Computed values

* Sr2FeCrO6 [P1]: r2SCAN+U 45 component of the elastic stiffness tensor in Voigt notation 1.7 GPa, 46 component of the elastic stiffness tensor in Voigt notation 5.7 GPa, 56 component of the elastic stiffness tensor in Voigt notation 11.2 GPa